Calculated properties

When Ti4CoAg [P4/mmm, tetragonal] is calculated with LDA, the total magnetic moment is 0.00 μB/formula unit.
When LiC4 [R-3m] is calculated with r2SCAN+rVV10, the total magnetic moment is 0.00 μB/formula unit.
We ran r2SCAN+rVV10 on Sr(IO3)2 (strontium iodate) [Aea2, orthorhombic] and found that its total magnetic moment is 0.00 μB/formula unit.
We ran r2SCAN+U on NiCo3(PO4)4 [Pm] and found that its total magnetic moment is 0.00 μB/formula unit.
When Zr3O3N2 [Cmcm, orthorhombic] is calculated with HSE06, the total magnetic moment is 0.00 μB/formula unit.
We ran r2SCAN on SrThO3 [R3c] and found that its total magnetic moment is 0.00 μB/formula unit.
When Fe2AsBr [P-6m2] is calculated with PBE (remark: another spin order may be lower), the total magnetic moment is 3.69 μB/formula unit.
When SrCdO2 [Cmmm, orthorhombic] is calculated with HSE06, the total magnetic moment is 0.00 μB/formula unit.
We ran mBJ on RbCrTeO6 [P312] (remark: other calculations of this phase find no net moment) and found that its total magnetic moment is 1.00 μB/formula unit.
We ran r2SCAN on Sc2NiPd5 [Pbam, orthorhombic] and found that its total magnetic moment is 0.68 μB/formula unit.
When NiAs-type manganese arsenide is calculated with r2SCAN+rVV10, the total magnetic moment is 3.6 μB/formula unit.
When YCo3Ni2 [P6/mmm, hexagonal] is calculated with r2SCAN+rVV10, the total magnetic moment is 5.73 μB/formula unit.
We ran rev-vdW-DF2 on CeRh3 [Pm-3m] and found that its total magnetic moment is 0.00 μB/formula unit.
We ran r2SCAN+U on ScCrF6 [Imma, orthorhombic] and found that its total magnetic moment is 0.00 μB/formula unit.
When LaTc2Al2B [P4/mmm, tetragonal] is calculated with r2SCAN, the total magnetic moment is 0.22 μB/formula unit.
When RbCu3S3 [Pm-3n, cubic] is calculated with r2SCAN, the total magnetic moment is 0.00 μB/formula unit.
We ran r2SCAN+rVV10 on Ga3IrSe3 [Cm, monoclinic] and found that its total magnetic moment is 0.00 μB/formula unit.
When Cu4Te2SI [I-42m, tetragonal] is calculated with r2SCAN, the total magnetic moment is 0.00 μB/formula unit.
When Sr2Ir2O5 [P4/mmm, tetragonal] is calculated with LAK (remark: another spin order may be lower), the total magnetic moment is 2.10 μB/formula unit.
When Zr2Cd4O [P-3m1] is calculated with r2SCAN, the total magnetic moment is 0.00 μB/formula unit.
We ran PBEsol on KMnO2 [Pmn2_1, orthorhombic] and found that its total magnetic moment is 0.00 μB/formula unit.
We ran r2SCAN+rVV10 on NdInSb2 [C2221] (remark: 4f moments left out) and found that its total magnetic moment is 0.00 μB/formula unit.
When Li2BaCdAs2 [P3m1, trigonal] is calculated with r2SCAN, the total magnetic moment is 0.00 μB/formula unit.
We ran r2SCAN on β-hafnium molybdate and found that its total magnetic moment is 0.00 μB/formula unit.